Calculated properties

Q: What does r²SCAN+rVV10 give for Be4CdTe5 (space group I-4m2)?
A: The shear modulus of elasticity is 32.3 GPa, the Young's modulus (Y) is 81.5 GPa, the transverse contraction ratio is 0.26, the density ρ is 5.31 g/cm^3, the incompressibility K is 56.5 GPa and the A^U is 0.31.

Task: estimate the r2SCAN result for Ga12CoU4 (space group Im-3m).
Answer: shear modulus of elasticity 74.6 GPa, Young's modulus (Y) 179 GPa, transverse contraction ratio 0.20, density ρ 9.81 g/cm^3, incompressibility K 98.5 GPa and A^U 0.05

Task: estimate the r2SCAN result for CoNi2Pt4Cu (space group P4mm).
Answer: shear modulus of elasticity 94.1 GPa, Young's modulus (Y) 248 GPa, transverse contraction ratio 0.32, density ρ 16 g/cm^3, incompressibility K 227 GPa and A^U 0.56

Task: estimate the PBEsol result for V5Ba2As5 (space group I4/m).
Answer: shear modulus of elasticity 31 GPa and Young's modulus (Y) 80 GPa